## Ca1 Pt2 Ti2 (I4/mmm)
HSEsol results
unit cell volume: 195.1 Å³
number of formula units Z: 2

## rock-salt TiN (Fm-3m)
r2SCAN+rVV10 results
unit cell volume (Z = 4): 75.36 Å³

## Co1 Cu1 Ni1 (I4mm)
EAM (force field) results
unit cell volume: 67.62 Å³
number of atoms in the cell: 6
volume per atom: 11.27 Å³

## zinc-blende ZnSe (F-43m)
DFT-PBEsol results
unit cell volume (8 atoms): 178.5 Å³

## Cu2 Sc1 V1 (P4/mmm)
DFT-PBEsol results
unit cell volume: 58.31 Å³
number of atoms in the cell: 4

## F1 I2 Np1 (R3m)
r2SCAN+rVV10 results
unit cell volume (hexagonal axes, Z = 3): 362.3 Å³
volume per atom: 30.19 Å³

## kesterite Ag2ZnSiS4
MS-PBEl results
unit cell volume (Z = 2): 338.2 Å³
volume per atom: 21.14 Å³

## B2 PdAl (Pm-3m)
DFT (r2SCAN) results
unit cell volume: 28.40 Å³
number of atoms in the cell: 2

## Ba8 Mo1 O32 Sr7 (P1)
DFT (r2SCAN) results
unit cell volume: 775.7 Å³
number of formula units Z: 1

## Zn2GeSiAs4 (I-42m)
MACE-MPA-0 (machine-learned potential) results
unit cell volume: 367.1 Å³
number of atoms in the cell: 16

## Nb2 O7 Sr2 (C2/m)
SevenNet-0 (machine-learned potential) results
unit cell volume: 406.7 Å³
number of atoms in the cell: 22
volume per atom: 18.49 Å³

## Al2 Cu1 Na1 O4 (P-6m2)
DFT-PBE results
unit cell volume: 86.75 Å³
number of formula units Z: 1

## Al2 N1 P1 (P3m1)
DFT (r2SCAN) results
unit cell volume (4 atoms): 60.09 Å³

## Fe2 Ti1 V1 (P4/mmm)
MACE-MPA-0 (machine-learned potential) results
unit cell volume: 49.43 Å³
number of formula units Z: 1

## Sb4SeTe5 (Cm)
PBE+D3(BJ) results
unit cell volume: 611.9 Å³
number of formula units Z: 2

## Ir1 Pt1 (Pm-3m)
DFT-PBEsol results
unit cell volume: 29.67 Å³
number of formula units Z: 1

## Al2 N5 Sc3 (I-4m2)
DFT (r2SCAN) results
unit cell volume: 255.6 Å³
number of formula units Z: 2

## Ag1 Cs2 F6 Sc1 (Fm-3m)
DFT (r2SCAN) results
unit cell volume: 722.0 Å³
number of formula units Z: 4

## Ge4 S2 Se1 Te1 (Pm)
rev-vdW-DF2 results
unit cell volume: 188.1 Å³
number of formula units Z: 1

## F6 In1 K2 Na1 (I4/m)
SevenNet-l3i5 (machine-learned potential) results
unit cell volume: 328.4 Å³
number of atoms in the cell: 20

## Li1 S1 Se1 Y1 (R3m)
DFT (r2SCAN) results
unit cell volume (hexagonal axes): 260.0 Å³
number of formula units Z: 3

## Li1 Pt7 (Fm-3m)
DFT (r2SCAN) results
unit cell volume: 473.6 Å³
number of formula units Z: 4

## O3 Pr1 Rh1 (Pnma)
DFT (r2SCAN) results
unit cell volume: 247.0 Å³
number of formula units Z: 4

## O5 Pb3 Ti1 (P21)
r2SCAN+rVV10 results
unit cell volume (Z = 2): 310.1 Å³

## Hg3 Se1 Te4 Zn2 (C2)
PET-OMat-S+D3(BJ) (machine-learned potential) results
unit cell volume (20 atoms): 618.2 Å³

## Ag1 Au2 Ga2 Sc1 (P-3m1)
DFT (r2SCAN) results
unit cell volume: 106.0 Å³
number of atoms in the cell: 6

## MoS2 (P63/mmc)
DFT (LDA) results
unit cell volume: 101.9 Å³
number of formula units Z: 2
volume per atom: 16.99 Å³

## O2 Pb1 Zn1 (P4mm)
rev-vdW-DF2 results
unit cell volume (Z = 1): 65.48 Å³

## AuNCO (Cmcm)
HSE06+D3 results
unit cell volume: 260.9 Å³
number of formula units Z: 4
volume per atom: 16.31 Å³

## Cu1 S1 Te1 Y1 (P3m1)
r2SCAN+rVV10 results
unit cell volume (Z = 1): 96.64 Å³

## LiMnO2 (Pnma)
r2SCAN+U+rVV10 results
unit cell volume (Z = 4): 144.0 Å³
volume per atom: 9.000 Å³

## Cr2 K1 O8 Pd1 (P-3)
DFT (r2SCAN) results
unit cell volume (Z = 1): 170.9 Å³